MnNi2Cu in I4/mmm by r2SCAN => net magnetic moment per formula unit 4.5 μB
La3AlO in Pm-3m by r²SCAN+rVV10 => net magnetic moment per formula unit 0.00 μB
Ti7Sn in I4/mmm by r2SCAN (remark: doubtful) => net magnetic moment per formula unit 0.45 μB
CoPdP in P4/nmm by r2SCAN => net magnetic moment per formula unit 0.00 μB
LuAu4Al4 in P4/mmm by PBE => net magnetic moment per formula unit 0.00 μB
Ni3Cu2Al4Ge2 in P-3m1 by r2SCAN => net magnetic moment per formula unit 0.00 μB
Cs2NiF6 in Fm-3m by r2SCAN => net magnetic moment per formula unit 0.00 μB
Ca2FeTaO6 in P4/mmm by r2SCAN (remark: doubtful: the k-mesh, or the interpolation on it, may be too coarse; another spin order may be lower) => net magnetic moment per formula unit 4.7 μB
CsPd3Bi2 in R-3m by r²SCAN+rVV10 => net magnetic moment per formula unit 0.00 μB
FePtLiNi in Pmmm by r2SCAN (remark: another spin order may be lower) => net magnetic moment per formula unit 4.13 μB
La2SbO2 in I4/mmm by HSE06 => net magnetic moment per formula unit 0.00 μB
RbGd(SeO4)2 in C2/m by r2SCAN => net magnetic moment per formula unit 7.00 μB
U6Fe16Si7C in Fm-3m by r2SCAN => net magnetic moment per formula unit 22.01 μB
ZrIn31Sn16S16 in P2 by r²SCAN+rVV10 (remark: the magnetic order is undecided) => net magnetic moment per formula unit 0.96 μB
Na6Ni3Sn7O20 in P2_1/m by r²SCAN+U (remark: the magnetic order is undecided) => net magnetic moment per formula unit 0.00 μB
NbWB in Fmmm by r2SCAN => net magnetic moment per formula unit 0.00 μB